Co2Be7Si2 [P3m1]
functional: DFT-PBE
volume of the conventional unit cell (11 atoms): 97.46 Å³
volume per atom: 8.860 Å³

Ru3Co2Ni3 [P-4m2]
functional: DFT-PBEsol
volume of the conventional unit cell: 92.39 Å³
number of formula units Z: 1

CaRuC [P4/nmm]
functional: PET-OMat-S (machine-learned potential)
volume of the conventional unit cell: 114.6 Å³
number of formula units Z: 2

CaAu8Ga4 [I4/mmm]
functional: DFT-r2SCAN
volume of the conventional unit cell (26 atoms): 467.7 Å³

Li2Ca6N9 [P-3m1]
functional: DFT-PBE
volume of the conventional unit cell: 246.8 Å³
number of formula units Z: 1
volume per atom: 14.52 Å³

Mg4CdZnS6 [P2/m]
functional: MACE-MPA-0 (machine-learned potential)
volume of the conventional unit cell: 217.4 Å³
number of formula units Z: 1

lanthanum stannate pyrochlore
functional: r2SCAN+rVV10
volume of the conventional unit cell: 1225 Å³
number of atoms in the cell: 88
volume per atom: 13.92 Å³

rhombohedral Ni₃Pt₂Co₂ [R3m]
functional: DFT-r2SCAN
volume of the conventional unit cell (hexagonal axes, Z = 3): 258.4 Å³
volume per atom: 12.31 Å³